Calculations on YSn2Bi [P4/mmm] with r2SCAN+rVV10 yield a ΔE_hull of 164 meV/atom, a cohesive energy of 3.86 eV/atom, a total density of states (TDOS) at EF of 0.42 per eV per atom, a bare Sommerfeld coefficient of 3.96 mJ/(mol K²), a density ρ of 8.21 g/cm^3 and a formation energy per atom including spin-orbit coupling of -0.400 eV/atom.

With r2SCAN, we obtain for Sr3In3Ga8 [Immm] a ΔE_hull of 61 meV/atom, a cohesive energy of 2.94 eV/atom, a total density of states (TDOS) at EF of 0.31 per eV per atom, a bare Sommerfeld coefficient of 10.1 mJ/(mol K²) and a density ρ of 5.99 g/cm^3.

With r2SCAN, we obtain for Mg3ZrIr4 [Im-3m] a ΔE_hull of 24 meV/atom, a cohesive energy of 5.51 eV/atom, a total density of states (TDOS) at EF of 0.28 per eV per atom, a bare Sommerfeld coefficient of 5.20 mJ/(mol K²), a density ρ of 12.5 g/cm^3 and a formation energy per atom including spin-orbit coupling of -0.577 eV/atom.

Calculations on Sr2Rh3CuZn4 [P-4m2] with r2SCAN yield a ΔE_hull of 64 meV/atom, a cohesive energy of 3.31 eV/atom, a total density of states (TDOS) at EF of 0.35 per eV per atom, a bare Sommerfeld coefficient of 8.3 mJ/(mol K²) and a density ρ of 7.21 g/cm^3.

With r2SCAN, we obtain for Zr2Ni9Sn [P4/mmm] a ΔE_hull of 23 meV/atom, a cohesive energy of 5.03 eV/atom, a total density of states (TDOS) at EF of 0.16 per eV per atom, a bare Sommerfeld coefficient of 4.4 mJ/(mol K²), a density ρ of 9.02 g/cm^3 and a formation energy per atom including spin-orbit coupling of -0.323 eV/atom.

Calculations on YCoGa3Ge [I4mm] with r2SCAN yield a ΔE_hull of 15 meV/atom, a cohesive energy of 4.02 eV/atom, a total density of states (TDOS) at EF of 0.25 per eV per atom, a bare Sommerfeld coefficient of 3.54 mJ/(mol K²) and a density ρ of 6.90 g/cm^3.

In the lab, Ni2Si (orthorhombic, Pnma) shows a density of 7.23 g/cm³. With r2SCAN, we obtain for dinickel silicide (Ni2Si) [P4/nmm] a ΔE_hull of 63 meV/atom, a cohesive energy of 5.12 eV/atom, a total density of states (TDOS) at EF of 0.17 per eV per atom, a bare Sommerfeld coefficient of 1.17 mJ/(mol K²) and a density ρ of 7.17 g/cm^3.

Calculations on Hf4CTe5 [C2/m] with r2SCAN yield a ΔE_hull of 101 meV/atom, a cohesive energy of 5.32 eV/atom, a total density of states (TDOS) at EF of 0.46 per eV per atom, a bare Sommerfeld coefficient of 10.9 mJ/(mol K²), a density ρ of 9.09 g/cm^3 and a formation energy per atom including spin-orbit coupling of -0.879 eV/atom.

Calculations on Nb3WCr8 [P3m1] with r2SCAN yield a ΔE_hull of 210 meV/atom, a cohesive energy of 4.40 eV/atom, a total density of states (TDOS) at EF of 0.95 per eV per atom, a bare Sommerfeld coefficient of 26.9 mJ/(mol K²), a density ρ of 8.93 g/cm^3 and a formation energy per atom including spin-orbit coupling of 0.201 eV/atom.

With r2SCAN, we obtain for EuPd3Al2 [P6/mmm] a ΔE_hull of 0.0 meV/atom, a cohesive energy of 4.49 eV/atom, a total density of states (TDOS) at EF of 0.43 per eV per atom, a bare Sommerfeld coefficient of 6.12 mJ/(mol K²) and a density ρ of 8.04 g/cm^3.

Calculations on Ba5Si2Te [I4/mcm] with r2SCAN yield a ΔE_hull of 78 meV/atom, a cohesive energy of 3.51 eV/atom, a total density of states (TDOS) at EF of 0.64 per eV per atom, a bare Sommerfeld coefficient of 12.00 mJ/(mol K²), a density ρ of 4.66 g/cm^3 and a formation energy per atom including spin-orbit coupling of -0.788 eV/atom.

With r2SCAN, we obtain for Sc6Fe2Zn [Immm] a ΔE_hull of 70 meV/atom, a cohesive energy of 3.97 eV/atom, a total density of states (TDOS) at EF of 0.89 per eV per atom, a bare Sommerfeld coefficient of 18.81 mJ/(mol K²) and a density ρ of 4.10 g/cm^3.

Calculations on La2FeRh3As4 [P-4m2] with r2SCAN yield a ΔE_hull of 53 meV/atom, a cohesive energy of 5.00 eV/atom, a total density of states (TDOS) at EF of 0.42 per eV per atom, a bare Sommerfeld coefficient of 9.8 mJ/(mol K²) and a density ρ of 8.39 g/cm^3.

Calculations on Sc2CoPtGa4 [Amm2] with r2SCAN yield a ΔE_hull of 43 meV/atom, a cohesive energy of 4.44 eV/atom, a total density of states (TDOS) at EF of 0.51 per eV per atom, a bare Sommerfeld coefficient of 9.60 mJ/(mol K²), a density ρ of 8.00 g/cm^3 and a formation energy per atom including spin-orbit coupling of -0.709 eV/atom.

With r2SCAN, we obtain for Hf2Ti4C3P3 [C2/c] a ΔE_hull of 50 meV/atom, a cohesive energy of 6.51 eV/atom, a total density of states (TDOS) at EF of 0.55 per eV per atom, a bare Sommerfeld coefficient of 15.5 mJ/(mol K²), a density ρ of 6.95 g/cm^3 and a formation energy per atom including spin-orbit coupling of -1.138 eV/atom.

With r2SCAN, we obtain for U2OsC2 [I4/mmm] a ΔE_hull of 0.0 meV/atom, a cohesive energy of 7.14 eV/atom, a total density of states (TDOS) at EF of 0.41 per eV per atom, a bare Sommerfeld coefficient of 4.80 mJ/(mol K²), a density ρ of 15.24 g/cm^3 and a formation energy per atom including spin-orbit coupling of -0.375 eV/atom.

With r2SCAN, we obtain for BaAgIn2Sn [I4mm] a ΔE_hull of 0.0 meV/atom, a cohesive energy of 3.09 eV/atom, a total density of states (TDOS) at EF of 0.23 per eV per atom, a bare Sommerfeld coefficient of 2.70 mJ/(mol K²), a density ρ of 6.92 g/cm^3 and a formation energy per atom including spin-orbit coupling of -0.501 eV/atom.

With r2SCAN+rVV10, we obtain for GdScSb [P4/nmm] a ΔE_hull of 0.0 meV/atom, a cohesive energy of 4.78 eV/atom, a total density of states (TDOS) at EF of 0.52 per eV per atom, a bare Sommerfeld coefficient of 3.63 mJ/(mol K²), a density ρ of 6.92 g/cm^3 and a formation energy per atom including spin-orbit coupling of -1.011 eV/atom.

With r2SCAN+U, we obtain for Sr3FeTc2O9 [P-3m1] a ΔE_hull of 0.0 meV/atom, a total density of states (TDOS) at EF of 0.26 per eV per atom, a bare Sommerfeld coefficient of 9.0 mJ/(mol K²) and a density ρ of 5.96 g/cm^3.

Calculations on Ba2Sn3Bi4 [P-1] with r2SCAN+rVV10 yield a ΔE_hull of 60 meV/atom, a cohesive energy of 3.27 eV/atom, a total density of states (TDOS) at EF of 0.48 per eV per atom, a bare Sommerfeld coefficient of 10.17 mJ/(mol K²), a density ρ of 7.66 g/cm^3 and a formation energy per atom including spin-orbit coupling of -0.499 eV/atom.

With r2SCAN, we obtain for Ti2MnNiPd2Al2 [P-4m2] a ΔE_hull of 48 meV/atom, a cohesive energy of 4.66 eV/atom, a total density of states (TDOS) at EF of 0.46 per eV per atom, a bare Sommerfeld coefficient of 8.72 mJ/(mol K²) and a density ρ of 7.22 g/cm^3.

With r2SCAN, we obtain for La2MgGa [P4/mmm] a ΔE_hull of 53 meV/atom, a cohesive energy of 3.48 eV/atom, a total density of states (TDOS) at EF of 0.80 per eV per atom, a bare Sommerfeld coefficient of 7.56 mJ/(mol K²) and a density ρ of 5.30 g/cm^3.

Calculations on Sc3Ru2Ge3 [Cmcm] with r2SCAN yield a ΔE_hull of 48 meV/atom, a cohesive energy of 5.35 eV/atom, a total density of states (TDOS) at EF of 0.37 per eV per atom, a bare Sommerfeld coefficient of 7.04 mJ/(mol K²) and a density ρ of 6.52 g/cm^3.

With r2SCAN, we obtain for Ca2Rh4GaAs3 [P-4m2] a ΔE_hull of 50 meV/atom, a cohesive energy of 4.60 eV/atom, a total density of states (TDOS) at EF of 0.43 per eV per atom, a bare Sommerfeld coefficient of 10.2 mJ/(mol K²) and a density ρ of 7.40 g/cm^3.